| compound | space group | method | remark | result |
|---|---|---|---|---|
| MnTlAs | P4/mmm, no. 123 | r2SCAN | - | conventional cell volume (Z = 4) 284.2 Å³ |
| KTl3F4 | Pm, no. 6 | PBEsol+D3 | - | cell volume 158.1 Å³; number of atoms in the cell 8 |
| AuGaCl4 | C2/m, no. 12 | PBE+D3(BJ) | - | unit cell volume (12 atoms) 281.2 Å³; volume per atom 23.43 Å³ |
| HfW2CN2 | P3m1, no. 156 | SevenNet-0 (machine-learned potential) | doubtful: it relaxed to a cell whose proportions differ from the given one's by over 8% | cell volume 65.87 Å³; number of atoms in the cell 6 |
| ZrMo2N3 | P4/nmm, no. 129 | PBEsol | - | cell volume (12 atoms) 125.3 Å³; volume per atom 10.45 Å³ |
| SrHfO3 | Pnma | revTPSS | - | conventional cell volume (20 atoms) 274.6 Å³ |
| ordered Hf0.5Zr1.5C | P4332, no. 212 | r2SCAN | - | volume of the conventional unit cell 826.1 Å³; number of atoms in the cell 48 |
| ZrTiVN3 | P3m1 | r2SCAN | - | unit cell volume (Z = 1) 60.28 Å³ |
| Zr3Al | Pm-3m, no. 221 | r2SCAN+rVV10 | - | cell volume V 83.12 Å³; number of formula units Z 1 |
| Ba2AuIn3 | Cm | PET-OMat-S (machine-learned potential) | - | conventional cell volume 384.6 Å³; number of atoms in the cell 12 |
| MgInAlO4 | R3m | r2SCAN | - | cell volume V (hexagonal axes, Z = 3) 233.9 Å³ |
| ordered Mg0.2Cd0.6Hg0.2O | P1, no. 1 | LDA | - | unit cell volume (10 atoms) 151.3 Å³; volume per atom 15.13 Å³ |
| PtGeTe | P213, no. 198 | r2SCAN+D4 | - | volume of the unit cell (Z = 4) 247.1 Å³ |
| FeSi-type RuSi | P213, no. 198 | SevenNet-0 (machine-learned potential) | - | unit cell volume 103.7 Å³; number of formula units Z 4 |
| Sc5PSe4 | I4/m | r2SCAN | - | conventional cell volume (Z = 2) 404.7 Å³; volume per atom 20.23 Å³ |
| HfZrSnC | P63mc, no. 186 | r2SCAN | - | volume of the unit cell 141.6 Å³; number of atoms in the cell 8 |
| B2 ScPd | - | PBEsol | - | cell volume V 34.84 Å³; number of formula units Z 1 |
| La2TiN2S2 | I4/mmm, no. 139 | r2SCAN | - | conventional cell volume (14 atoms) 246.5 Å³; volume per atom 17.61 Å³ |
| Zr4Pd4Cu4Ga2AlIn | I-42m, no. 121 | SevenNet-l3i5 (machine-learned potential) | - | volume of the conventional unit cell 525.3 Å³; number of formula units Z 2 |
| Ni5O8 | R-3m, no. 166 | r2SCAN+U | - | conventional cell volume (hexagonal axes, 39 atoms) 387.3 Å³ |
| ScCr2W2O3F9 | R32, no. 155 | r2SCAN+U | - | volume of the conventional unit cell (hexagonal axes, 51 atoms) 675.2 Å³ |
| CdHg3O4 | Pm, no. 6 | rVV10 | - | cell volume V 129.6 Å³; number of formula units Z 1 |
| Y2Mn5Co12 | R-3m | PBE | - | cell volume (hexagonal axes) 712.5 Å³; number of formula units Z 3; volume per atom 12.50 Å³ |
| Ba2YbPuO6 | C2/m | r2SCAN | - | unit cell volume (20 atoms) 319.4 Å³ |
| Sc3Zr6C8 | P-31m, no. 162 | r2SCAN | - | unit cell volume 237.7 Å³; number of atoms in the cell 17 |
| TlInF6 | R-3 | PBEsol | - | volume of the unit cell (hexagonal axes, 24 atoms) 367.0 Å³; volume per atom 15.29 Å³ |
| La4Se3SAt4 | Cm, no. 8 | r2SCAN+D4 | - | conventional cell volume 930.8 Å³; number of formula units Z 2; volume per atom 38.79 Å³ |
| HfPtS4 | P2/m, no. 10 | PBE+D3(BJ) | - | cell volume V (6 atoms) 118.9 Å³ |
| Ag2SiS3 | Cc, no. 9 | HSE06 | - | cell volume 514.8 Å³; number of atoms in the cell 24 |
| ZnAsP | I212121, no. 24 | HSE06 | - | unit cell volume (12 atoms) 241.8 Å³ |
| Nb2V4O9 | P-3c1, no. 165 | r2SCAN | - | cell volume V (30 atoms) 324.6 Å³ |
| BaMgSe2 | R-3m | PBEsol | - | cell volume V (hexagonal axes) 326.5 Å³; number of atoms in the cell 12 |